Computed values

With vdW-DF-C09, we obtain for Cs2BaIrO4 (space group I-4m2) (remark: not the ground state) a net magnetic moment of 0.0 μB per atom.